Simulation summary

Within r2SCAN+rVV10, TlIn2UTe4 (space group P2/m) is found to have an E_hull of 89 meV atom⁻¹, a cohesive energy of 3.51 eV per atom, a total DOS at the Fermi energy of 0.34 per eV per atom, a bare electronic specific heat coefficient γ of 6.40 mJ/(mol K²), a D_calc of 7.29 g/cc and an energy of formation including the spin-orbit interaction of -0.524 eV per atom.
amorphous Hf62Y20Mg18 oxynitride with 30% N was studied in r2SCAN+rVV10 (remark: a learned potential made the glass), where its vibrational entropy at 300 K equals 2.45 k_B per atom and its zero point energy E_ZP equals 66.1 meV atom⁻¹.
Within PBEsol+DMFT, Fe5CoNi2 (space group I4/mmm) is found to have a γ of 163.20 mJ/(mol K²).
Within r2SCAN, VPd12Ga3 (space group P4/mmm) is found to have an E_hull of 31 meV atom⁻¹, a cohesive energy of 4.32 eV per atom, a total DOS at the Fermi energy of 0.74 per eV per atom, a bare electronic specific heat coefficient γ of 27.8 mJ/(mol K²) and a D_calc of 10.92 g/cc.
Ba2Pd6SnB (space group R-3m) was studied in r2SCAN, where its E_hull equals 38 meV atom⁻¹, its cohesive energy equals 4.39 eV per atom, its total DOS at the Fermi energy equals 0.56 per eV per atom, its bare electronic specific heat coefficient γ equals 13.2 mJ/(mol K²), its D_calc equals 8.42 g/cc and its energy of formation including the spin-orbit interaction equals -0.576 eV per atom.
Within r2SCAN, Hf2TiNi2Pd2As4 (space group Pm) is found to have a phonon entropy at 50 K of 33 J/(mol K), a phonon entropy at 100 K of 119 J/(mol K), a phonon entropy at 200 K of 265 J/(mol K), a phonon entropy at 298 K of 365 J/(mol K), a phonon entropy at 600 K of 551 J/(mol K) and a phonon entropy at 1000 K of 690 J/(mol K).
Ba3Ge2N2 (space group P21/m) was studied in r2SCAN+rVV10, where its C_V,m at 50 K equals 63.7 J/(mol K), its C_V,m at 100 K equals 111.3 J/(mol K), its C_V,m at 200 K equals 146.3 J/(mol K), its C_V,m at 298 K equals 158.9 J/(mol K), its C_V,m at 600 K equals 170.1 J/(mol K) and its C_V,m at 1000 K equals 172.9 J/(mol K).
Within r2SCAN, KLiBeF4 (space group P63) is found to have a C_V,m at 50 K of 35.0 J/(mol K), a C_V,m at 100 K of 69.3 J/(mol K), a C_V,m at 200 K of 109.9 J/(mol K), a C_V,m at 298 K of 133.7 J/(mol K), a C_V,m at 600 K of 161.0 J/(mol K) and a C_V,m at 1000 K of 169.4 J/(mol K).
Within r2SCAN, CsC2N5 (space group C2/c) is found to have a C_V,m at 50 K of 52.0 J/(mol K), a C_V,m at 100 K of 76.0 J/(mol K), a C_V,m at 200 K of 96.8 J/(mol K), a C_V,m at 298 K of 116.0 J/(mol K), a C_V,m at 600 K of 156.8 J/(mol K) and a C_V,m at 1000 K of 179.2 J/(mol K).
Within PBEsol+DMFT at 600 K with a fixed double counting, CaCo2P2 (space group P-3m1) is found to have a magnetic-ion PDOS normalized to the total DOS at the poorer DMFT gap edge (0 when the gap is absent or determined by a wide band) of 0.00 % and an electronic heat capacity coefficient by DMFT of 11.5 mJ/(mol K²).
Mg2ZrAg (space group P4/mmm) was studied in r2SCAN, where its E_hull equals 51 meV atom⁻¹, its cohesive energy equals 3.06 eV per atom, its total DOS at the Fermi energy equals 0.48 per eV per atom, its bare electronic specific heat coefficient γ equals 4.52 mJ/(mol K²) and its D_calc equals 5.07 g/cc.
Cr4GeC2As (space group P-6m2) was studied in PBEsol+DMFT, where its γ equals 46.080 mJ/(mol K²).
GaSc2In2N5 (space group C2/m) was studied in PBEsol, where its lowest optical phonon frequency at Γ (imaginary shown as negative) equals 112.6 cm^-1, its direction-averaged CLTE at room temperature equals 11.00 ppm/°C, its Grüneisen parameter at room temperature equals 2.209, its constant-pressure heat capacity (Cp) at room temperature equals 206.9 J/(mol K) and its standard entropy at 298.15 K equals 210.6 J/(mol K).
Sr3Ge2Si2 (space group C2/m) was studied in r2SCAN, where its E_hull equals 40 meV atom⁻¹, its cohesive energy equals 3.76 eV per atom, its total DOS at the Fermi energy equals 0.27 per eV per atom, its bare electronic specific heat coefficient γ equals 4.48 mJ/(mol K²) and its D_calc equals 4.13 g/cc.
RaEuTe2 (space group R-3m) was studied in r2SCAN+rVV10, where its E_hull equals 30 meV atom⁻¹, its cohesive energy equals 4.22 eV per atom, its total DOS at the Fermi energy equals 0.14 per eV per atom, its bare electronic specific heat coefficient γ equals 1.32 mJ/(mol K²), its D_calc equals 6.49 g/cc and its energy of formation including the spin-orbit interaction equals -1.946 eV per atom.
Within r2SCAN, Ag4ZnGa4 (space group I4/mmm) is found to have an E_hull of 83 meV atom⁻¹, a cohesive energy of 2.64 eV per atom, a total DOS at the Fermi energy of 0.27 per eV per atom, a bare electronic specific heat coefficient γ of 5.67 mJ/(mol K²) and a D_calc of 8.55 g/cc.
Within r2SCAN, ZnNbO3F (space group C2/m) is found to have a phonon entropy at 50 K of 8.4 J/(mol K), a phonon entropy at 100 K of 31.8 J/(mol K), a phonon entropy at 200 K of 84.0 J/(mol K), a phonon entropy at 298 K of 126.6 J/(mol K), a phonon entropy at 600 K of 217.2 J/(mol K) and a phonon entropy at 1000 K of 290.4 J/(mol K).
Within r2SCAN, Cu2FeInS4 (space group I-42m) is found to have a C_V,m at 50 K of 55.2 J/(mol K), a C_V,m at 100 K of 108.0 J/(mol K), a C_V,m at 200 K of 163.2 J/(mol K), a C_V,m at 298 K of 181.6 J/(mol K), a C_V,m at 600 K of 194.4 J/(mol K) and a C_V,m at 1000 K of 197.6 J/(mol K).
amorphous Si40Ge21Te39 was studied in r2SCAN+rVV10 (remark: a learned potential made the glass), where its vibrational entropy at 300 K equals 4.26 k_B per atom and its zero point energy E_ZP equals 36.4 meV atom⁻¹.
Within r2SCAN, V3Sn (space group Cmcm) is found to have a cohesive energy of 4.43 eV per atom, a total DOS at the Fermi energy of 0.77 per eV per atom, a bare electronic specific heat coefficient γ of 7.24 mJ/(mol K²), a D_calc of 7.28 g/cc and an energy of formation including the spin-orbit interaction of -0.115 eV per atom. Experimentally, V3Sn (cubic, Pm-3n) has a formation enthalpy of -66.9 kJ/mol (298 K).
atokite (Pd3Sn) was studied in PET-OMAD-S (machine-learned potential) (remark: doubtful: differences from other cells or methods may come from unequal k-meshes, smearings or other settings), where its direction-averaged CLTE at room temperature equals 12.93 ppm/°C, its Grüneisen parameter at room temperature equals 2.482, its constant-pressure heat capacity (Cp) at room temperature equals 99.04 J/(mol K) and its standard entropy at 298.15 K equals 152.40 J/(mol K). Experiment gives it a linear thermal expansion coefficient of 12.8 10⁻⁶/K (293 K).
Cu2ZnIn2S5 (space group Cm) was studied in r2SCAN, where its C_V,m at 50 K equals 74 J/(mol K), its C_V,m at 100 K equals 140 J/(mol K), its C_V,m at 200 K equals 207 J/(mol K), its C_V,m at 298 K equals 228 J/(mol K), its C_V,m at 600 K equals 244 J/(mol K) and its C_V,m at 1000 K equals 247 J/(mol K).
a-Mg14.6Al14.2Hf11.8O59.4 was studied in r2SCAN+rVV10 (remark: a learned potential made the glass), where its vibrational entropy at 300 K equals 2.01 k_B per atom and its zero point energy E_ZP equals 77.4 meV atom⁻¹.
Mg3Ag4Zn2 (space group C2/m) was studied in r2SCAN, where its E_hull equals 44 meV atom⁻¹, its cohesive energy equals 2.29 eV per atom, its total DOS at the Fermi energy equals 0.24 per eV per atom, its bare electronic specific heat coefficient γ equals 5.13 mJ/(mol K²) and its D_calc equals 6.90 g/cc.